First-principles data

crystal, symmetry, system, method, electron band mass [m_e]
AlKTe2, #15, -, r2SCAN+rVV10, 0.55
Mg2Zn4S2Te3Se, C2, -, MGGAC, 0.23
GaRaLiF6, #149, -, r2SCAN, 0.52
C5H10N10O2, #2, under 2 GPa, HSE06+D3, 4.61
CsLu2CuS4, Cmcm, -, r2SCAN, 0.60